Simulation summary

## Rb6AuI3Br2 [C2/m]
r2SCAN+rVV10 results
vibrational contribution to the entropy at 50 K: 184 J/(mol K)
vibrational contribution to the entropy at 100 K: 360 J/(mol K)
vibrational contribution to the entropy at 200 K: 559 J/(mol K)
vibrational contribution to the entropy at 298 K: 677 J/(mol K)
vibrational contribution to the entropy at 600 K: 886 J/(mol K)
vibrational contribution to the entropy at 1000 K: 1038 J/(mol K)

## HfPN3 [C2/c]
r²SCAN results
vibrational contribution to the entropy at 50 K: 5.0 J/(mol K)
vibrational contribution to the entropy at 100 K: 17.5 J/(mol K)
vibrational contribution to the entropy at 200 K: 45.5 J/(mol K)
vibrational contribution to the entropy at 298 K: 72.5 J/(mol K)
vibrational contribution to the entropy at 600 K: 138.5 J/(mol K)
vibrational contribution to the entropy at 1000 K: 196.0 J/(mol K)

## MoO3 (molybdenum trioxide) [Pna21]
r²SCAN results
vibrational contribution to the entropy at 50 K: 4.8 J/(mol K)
vibrational contribution to the entropy at 100 K: 18.0 J/(mol K)
vibrational contribution to the entropy at 200 K: 48.8 J/(mol K)
vibrational contribution to the entropy at 298 K: 74.8 J/(mol K)
vibrational contribution to the entropy at 600 K: 132.0 J/(mol K)
vibrational contribution to the entropy at 1000 K: 179.6 J/(mol K)
experiment: MoO3 (molybdite, Pnma): standard entropy 18.58 cal/(mol K) (298 K)

## PdSe2 (palladium diselenide) [P21/c]
r2SCAN+rVV10 results
vibrational contribution to the entropy at 50 K: 14.7 J/(mol K)
vibrational contribution to the entropy at 100 K: 39.9 J/(mol K)
vibrational contribution to the entropy at 200 K: 80.1 J/(mol K)
vibrational contribution to the entropy at 298 K: 107.7 J/(mol K)
vibrational contribution to the entropy at 600 K: 158.4 J/(mol K)
vibrational contribution to the entropy at 1000 K: 196.2 J/(mol K)